| Formula | Space group | Case | Functional | Remark | Result |
|---|---|---|---|---|---|
| monoclinic ZrO₂ | - | pair made of a Si atom occupying a Zr lattice site and an Al atom occupying a Zr lattice site (Si_Zr–Al_Zr) | hybrid DFT (HSE06) | the host may rearrange around Al_Zr–Si_Zr(+2); another spin is within 0.1 eV | total magnetisation (charge state +2) 3 μ_B |
| ordered Zr₀.₅Ti₀.₅GeO₄ | Immm | external pressure of 10 GPa | DFT (PBEsol) | - | lowest zone-center optical phonon frequency (negative if imaginary) -37.62 cm⁻¹ |
| Bi₂ZnTiO₆ | Cm | - | r²SCAN+rVV10 | - | modulus of elasticity in shear 37.5 GPa; modulus of elasticity in tension 97.5 GPa; transverse contraction ratio 0.30; density 7.69 g/cm3; inverse volume compressibility 69.6 GPa; AU 1.9 |
| Cs₂PbBr₄ | C2/m | - | PET-MAD-S 1.6 (machine-learned potential) | - | mean atomic volume 40 Å³ per atom |
| Y₂Mn₂O₃Se₂ | I4/mmm | - | DFT (r2SCAN) | - | maximum altermagnetic splitting ΔE_max 1.35 eV; mean altermagnetic band splitting 0.643 eV; energy of the lowest non-altermagnetic order relative to the lowest altermagnetic order 0.0 meV per magnetic atom |
| K3SbSeS3 | R3c | at 300 K | r²SCAN+rVV10 | - | 50% quantile of the κL-weighted phonon frequency distribution for a 100 nm grain size 42 cm⁻¹; 90% quantile of the κL-weighted phonon frequency distribution for a 100 nm grain size 145 cm⁻¹ |
| Mn(CO₃)₂ | R3̄ | - | r²SCAN+U+rVV10 | - | hole effective density of states (Nv) at 300 K 7.1e+20 cm⁻³; energy separation to the next valence band of the same spin 0.17 eV; depth of the opposite-spin valence-band top below the VBM 0.11 eV |
| Mg3Ni2In4 | C2/m | - | DFT (r2SCAN) | - | imaginary part of the dielectric constant due to interband transitions at 0.5 eV 94; imaginary part of the dielectric constant due to interband transitions at 0.75 eV 55; imaginary part of the dielectric constant due to interband transitions at 1 eV 42; imaginary part of the dielectric constant due to interband transitions at 1.25 eV 34; imaginary part of the dielectric constant due to interband transitions at 1.5 eV 32; imaginary part of the dielectric constant due to interband transitions at 2 eV 23 |
| Sr3PN | Pm-3m | - | r²SCAN+rVV10 | - | shortest Sr–N distance 2.52 angstrom; shortest Sr–P distance 3.56 angstrom |
| Bi3Ru3O11 | Pn-3 | - | DFT (r2SCAN) | - | average Bi Bader charge 2.04 e; average Ru Bader charge 1.86 e; average O Bader charge -1.06 e |
| TaCo3 | R-3m | (0001) surface | DFT (r2SCAN) | - | electron work function 5.0 eV |
| TaNb₁₄Sn | P4/mmm | - | DFT (r2SCAN) | - | Ta 5d partial density of states at the Fermi level per eV per Ta atom 0.83; Nb 4d partial density of states at the Fermi level per eV per Nb atom 1.05; Sn 5s partial density of states at the Fermi level per eV per Sn atom 0.086; Sn 5p partial density of states at the Fermi level per eV per Sn atom 0.30 |
| ordered Mg₀.₄Cd₀.₆S₀.₆Te₀.₄ | R3m | - | DFT (PBEsol) | - | formation energy -0.7 eV atom⁻¹ |
| Heusler Pd₂HfAl | - | - | DFT (r2SCAN) | - | formation energy -0.8 eV atom⁻¹ |
| Ba₂CdSeO₆ | Fm3̄m | - | PET-OMat-S (machine-learned potential) | without LO-TO splitting | top zone-centre optical mode 629 cm⁻¹ |
| amorphous Zr56Hf44 oxide | - | - | r²SCAN+rVV10 | a learned potential made the glass; this method failed its lab check; its conductivities tend to be low | AF thermal conductivity at 600 K 1.10 W m-1 K-1 |